Simulation summary

DFT-r2SCAN predicts that the (001) face of tetragonal Ag2CdSiS4 in I-42m (remark: may be polar) has a surface energy of 1.13 J/m².
DFT-r2SCAN gives the (3-2-12) face of rhombohedral Zr3Pd4 in R-3 a surface energy of 1.65 J/m².